{"formula": "Ba3Ga(BO3)3", "sg": "R-3", "case": "at 600 K", "xc": "r2SCAN meta-GGA", "frequency at 50% cumulative lattice thermal conductivity [cm-1]": 51, "frequency at 90% cumulative lattice thermal conductivity [cm-1]": 117}
{"formula": "Sr3MgIrO6", "sg": "R-3c", "case": "at 300 K", "xc": "r2SCAN meta-GGA", "frequency at 50% cumulative lattice thermal conductivity [cm-1]": 69, "frequency at 90% cumulative lattice thermal conductivity [cm-1]": 214}
{"formula": "NiSiSe3", "sg": "#12", "case": "calculated at 300 K", "xc": "r²SCAN+rVV10", "frequency at 50% cumulative lattice thermal conductivity [cm-1]": 66, "frequency at 90% cumulative lattice thermal conductivity [cm-1]": 130}
{"formula": "MnBaP2O7", "sg": "#14", "case": "calculated at 600 K", "xc": "r²SCAN+U", "frequency at 50% cumulative lattice thermal conductivity [cm-1]": 41, "frequency at 90% cumulative lattice thermal conductivity [cm-1]": 206}
{"formula": "In4Te3", "sg": "#58", "case": "calculated at 300 K", "xc": "r²SCAN+rVV10", "frequency at 50% cumulative lattice thermal conductivity [cm-1]": 19, "frequency at 90% cumulative lattice thermal conductivity [cm-1]": 55}
{"formula": "MoW3Te2Se6", "sg": "#187", "case": "calculated at 300 K", "xc": "r²SCAN+rVV10", "frequency at 50% cumulative lattice thermal conductivity [cm-1]": 64, "frequency at 90% cumulative lattice thermal conductivity [cm-1]": 107}
{"formula": "YWB4", "sg": "Pbam", "case": "at 300 K", "xc": "r2SCAN meta-GGA", "frequency at 50% cumulative lattice thermal conductivity [cm-1]": 92, "frequency at 90% cumulative lattice thermal conductivity [cm-1]": 152}
{"formula": "monoclinic Cu2O4Se", "case": "calculated at 600 K", "xc": "r2SCAN meta-GGA", "frequency at 50% cumulative lattice thermal conductivity [cm-1]": 43, "frequency at 90% cumulative lattice thermal conductivity [cm-1]": 184}